Calculated properties

Task: estimate the r2SCAN+rVV10 result for tetragonal KAgO(110) covered by face-centered cubic Ag(111), lattice match 2 (remark: this method failed a lab check: work of separation).
Answer: interface separation energy 0.616 J/m²

Task: estimate the r2SCAN+rVV10 result for R-3m PdCoO2(0001) on P21/m V2O5(001) (remark: this method failed a lab check: work of separation).
Answer: interface separation energy 1.44 J/m²

Q: What does r2SCAN+rVV10 give for orthorhombic Ca3SiO(100) covered by monoclinic ZnV2O6(10-1)?
A: The interface separation energy is 1.61 J/m² and the shortest interatomic distance across the interface is 2.24 angstrom.

Task: estimate the r2SCAN+rVV10 result for hexagonal Zn(0001) covered by L12 Ni3Si(111).
Answer: interface separation energy 2.45 J/m², shortest interatomic distance across the interface 2.37 angstrom and ΔΦ (Ni3Si relative to Zn) 1.02 eV

Q: What does r2SCAN+rVV10 give for orthorhombic Zn2SnO4(101) [spinel (111)] covered by orthorhombic AlGaN2(010) [wurtzite (10-10)]?
A: The interface separation energy is 2.12 J/m², the shortest interatomic distance across the interface is 1.88 angstrom and the interface dipole potential step ΔV is 0.360 eV.

Q: What does r2SCAN+rVV10 give for cubic KMgF3(100) covered by cubic SrF2(110)?
A: The interface separation energy is 1.09 J/m², the shortest interatomic distance across the interface is 2.01 angstrom and the interface dipole potential step ΔV is -1.08 eV.

Q: What does r2SCAN+rVV10 give for a film of Ru(0001) on YVO4(100) (remark: this method failed a lab check: a work of adhesion's change between two substrates)?
A: The work of interfacial separation per unit area is 1.10 J/m², the effective work of adhesion min(W_sep, 2γ_metal) is 1.10 J/m² and the equilibrium contact angle is 131 deg.

Task: estimate the r2SCAN+rVV10 result for CsCl-type YbPd(110) covered by rhombohedral Ni3S2(01-12).
Answer: interface separation energy 2.49 J/m², shortest interatomic distance across the interface 2.39 angstrom and ΔΦ (Ni3S2 relative to YbPd) 2.07 eV